Computed values

r2SCAN shifted to the HSE06 gap run on CuScSnSeS2 (Cmcm) finished: static index of refraction (electronic only) = 3.24, ε_inf = 10.5, 589 nm refractive index = 3.88, long-wavelength Δn = 0.168, birefringence Δn at 589 nm = 0.149, photon energy at which the direct absorption coefficient reaches 1 μm⁻¹ = 2.03 eV